First-principles data

formula, space group, theory, remark, result
Ag2 Rb1 Se2 Tl1, "C2/m, no. 12", DFT (r2SCAN), -, volume of the conventional unit cell (Z = 8) 1346 Å³
hafnium tin carbide, "R3m, no. 160", PET-OMAD-S (machine-learned potential), -, volume of the conventional unit cell (hexagonal axes) 204.6 Å³; number of formula units Z 3
C3 Co1 N3 Sr3, "P63/m, no. 176", DFT (r2SCAN), -, volume of the conventional unit cell (20 atoms) 351.6 Å³
NaBeSb, P63/mmc, DFT (r2SCAN), -, volume of the conventional unit cell 138.7 Å³; number of atoms in the cell 6
Fr1 Mg1 Sb1, "P63/mmc, no. 194", DFT (r2SCAN), -, volume of the conventional unit cell 255.2 Å³; number of formula units Z 2
dihafnium sulfide, "P63/mmc, no. 194", AM05, -, volume of the conventional unit cell 113.0 Å³; number of atoms in the cell 6
Au1 K9, "P63/m, no. 176", DFT (r2SCAN), -, volume of the conventional unit cell 1443 Å³; number of formula units Z 2; volume per atom 72.15 Å³
Al3 Ga1 P4, "P3m1, no. 156", hybrid DFT (HSE06), -, volume of the conventional unit cell 164.0 Å³; number of formula units Z 1
C1 Cr4 Mo4 N7, "P3m1, no. 156", DFT (PBE), doubtful, volume of the conventional unit cell 146.2 Å³; number of atoms in the cell 16; volume per atom 9.140 Å³
TlMgCl3, Pnma, r2SCAN+rVV10, -, volume of the conventional unit cell 481.4 Å³; number of formula units Z 4
Li4Cr3Ni3O12, F222, PBE+U, -, volume of the conventional unit cell (88 atoms) 832.5 Å³; volume per atom 9.460 Å³
O2 Rb1 Sc1, "R-3m, no. 166", DFT (r2SCAN), -, "volume of the conventional unit cell (hexagonal axes, Z = 3) 175.8 Å³; volume per atom 14.65 Å³"
La1 Mn2 O6 Sc1, "P-3m1, no. 164", MACE-MPA-0 (machine-learned potential), -, volume of the conventional unit cell 130.8 Å³; number of formula units Z 1
B1 Ru1 Zr1, "P-62m, no. 189", DFT (PBEsol), -, volume of the conventional unit cell 117.0 Å³; number of formula units Z 3
Ba4 Cd1 Hg1 Sn2, "R-3m, no. 166", PET-MAD-S 1.6 (machine-learned potential), -, volume of the conventional unit cell (hexagonal axes) 904.7 Å³; number of atoms in the cell 24
Mo1 Pt2 W1, "Cmmm, no. 65", DFT (r2SCAN), -, volume of the conventional unit cell 121.7 Å³; number of formula units Z 2